DFT results

With r²SCAN with HSE06 band edges, we obtain for interstitial B in Li2B6O9F2 [Cc] (remark: further charges may be stable) a Franck–Condon relaxation energy on hole trapping by the 0 charge state of 2.82 eV, an average phonon energy for hole capture in charge state 0 of 89 meV, a classical barrier height Eb for nonradiative h⁺ capture at q = 0 of 0.79 eV, an emission peak energy for radiative hole capture in charge state 0 of 2.98 eV and a photoluminescence linewidth at 300 K for recombination of a valence-band hole with the defect in charge state 0 of 1.22 eV.
With r²SCAN+rVV10 with HSE06 band edges, we obtain for a sulfur self-interstitial in Ga2TeS2 [I41md, no. 109] a Franck–Condon relaxation energy on hole trapping by the -2 charge state of 0.34 eV, an average phonon energy for hole capture in charge state -2 of 22 meV, a lower-bound Huang-Rhys factor for capture of a hole by the defect with charge -2 of 15.1, a classical barrier height Eb for nonradiative h⁺ capture at q = -2 of 2.99 eV and an emission peak energy for radiative hole capture in charge state -2 of 2.00 eV.
Calculations on an oxygen self-interstitial in silver orthosilicate [P42/n, no. 86] with r²SCAN with HSE06 band edges yield a lattice relaxation energy for electron capture by the +1 charge state of 0.29 eV, an average phonon energy for electron capture in charge state +1 of 51 meV and an emission linewidth at 300 K for electron capture by the +1 charge state of 0.33 eV.
Calculations on mercury on the germanium site in Hg2GeO4 [Fddd, no. 70] with r²SCAN+rVV10 with HSE06 band edges (remark: further charges may be stable) yield a Franck–Condon relaxation energy on hole trapping by the -1 charge state of 0.27 eV and a photoluminescence linewidth at 300 K for recombination of a valence-band hole with the defect in charge state -1 of 0.28 eV.